Simulation summary

r²SCAN+rVV10 predicts that Y2NiTe6 in Amm2 has an energy of formation of -0.9 eV per atom.